We ran HSEsol on AgBaBr$_{3}$ [Pnma] and found that its calculated lowest direct bandgap is 3.03 eV, its crystal density is 5.36 g/cm^3 and its energy above the convex hull of competing phases is 7 meV atom⁻¹. In experiments on ThBaO3 (Pm-3m), the density is 7.63 g/cm³ (cubic perovskite, theoretical density). We ran HSE06 on cubic perovskite ThBaO$_{3}$ and found that its calculated lowest direct bandgap is 4.62 eV, its crystal density is 7.29 g/cm^3 and its energy above the convex hull of competing phases is 111 meV atom⁻¹.